DFT results

r2SCAN gives Ga2SiTe (I-42d) a unit cell volume of 412.8 Å³ and a number of formula units Z of 4.
r2SCAN gives cubic Ti3In2N (P4132) a unit cell volume of 369.1 Å³ and a number of atoms in the cell of 24.
PET-OMat-S (machine-learned potential) gives tetragonal YSc2AlN4 (I-4m2) a volume of the unit cell of 189.1 Å³ and a number of atoms in the cell of 16.
rev-vdW-DF2 gives Sc3SbTe6 (R3m) a volume of the unit cell (hexagonal axes, Z = 3) of 910.7 Å³ and a volume per atom of 30.36 Å³.
r²SCAN+rVV10 gives monoclinic LaNbF7 (P21/c) a volume of the conventional unit cell (Z = 4) of 443.9 Å³.
HSE12s predicts that rhombohedral V5Al2C3 (R-3m) has a unit cell volume (hexagonal axes, 30 atoms) of 327.1 Å³ and a volume per atom of 10.90 Å³.
GFN1-xTB (tight binding) gives rock-salt indium monophosphide (Fm-3m) a unit cell volume (8 atoms) of 160.9 Å³.
r²SCAN+rVV10 gives half-Heusler YNiSb a unit cell volume of 250.8 Å³, a number of formula units Z of 4 and a volume per atom of 20.90 Å³.
vdW-DF2 predicts that Nb3TiC2Ge2 (P3m1) has a unit cell volume of 121.4 Å³, a number of atoms in the cell of 8 and a volume per atom of 15.17 Å³.
PET-OMAD-S (machine-learned potential) predicts that tetragonal MoWO5 (I4mm) has a unit cell volume (14 atoms) of 244.5 Å³.
PBEsol gives hexagonal KInO2 (P63/mmc) a unit-cell volume of 114.7 Å³ and a number of atoms in the cell of 8.
PBEsol gives orthorhombic Nb8Pd (Fmmm) a volume of the conventional unit cell (Z = 4) of 617.4 Å³ and a volume per atom of 17.15 Å³.
PET-MAD-S 1.6+D3(BJ) (machine-learned potential) predicts that SrMgZn2H7F (Amm2) has a unit-cell volume (Z = 2) of 258.4 Å³.
PBEsol predicts that rhombohedral BaTl2Se2O8 (R-3m) has a unit cell volume (hexagonal axes, Z = 3) of 652.5 Å³.
r²SCAN+SOC gives MgCd7SSe7 (P3m1) a unit-cell volume of 449.2 Å³ and a number of formula units Z of 1.
r2SCAN gives tetragonal Mo4N3 (I4/mmm) a cell volume of 153.4 Å³, a number of formula units Z of 2 and a volume per atom of 10.96 Å³.
r2SCAN gives BaPtIrSi2 (I-4m2) a unit cell volume of 211.9 Å³, a number of formula units Z of 2 and a volume per atom of 21.19 Å³.
PBEsol gives HgBiOSe (C2) a cell volume (16 atoms) of 349.2 Å³.
SevenNet-l3i5 (machine-learned potential) gives LaCu2Ag3 (P6/mmm) a unit cell volume (Z = 1) of 117.6 Å³.
LDA predicts that orthorhombic Hg3SSe2 (Cmc21) has a conventional cell volume (24 atoms) of 648.5 Å³.
LDA gives B1 lead sulphide a unit-cell volume (8 atoms) of 200.4 Å³.
PET-OMat-S (machine-learned potential) predicts that hexagonal MnAu5 (P-62m) has a unit cell volume (Z = 1) of 104.9 Å³ and a volume per atom of 17.49 Å³.
optB88-vdW predicts that L10 titanium monoaluminide has a cell volume of 32.24 Å³ and a number of formula units Z of 1.
PBEsol gives orthorhombic In3Sn (Pmmn) a cell volume of 208.0 Å³ and a number of formula units Z of 2.